{"formula": "BiScTe3", "sg": "R3m", "xc": "r2SCAN+rVV10", "exfoliation energy per unit area [meV/Å^2]": 22.9}